r2SCAN+rVV10 run on monoclinic HfO2 (11-1)/Ta (100) interface (remark: an idealized interface; this method failed its lab check) finished: inverse interfacial capacitance density including ionic relaxation = -0.5 m²/F, relaxed-ion interfacial contribution to the equivalent oxide thickness = -0.2 Å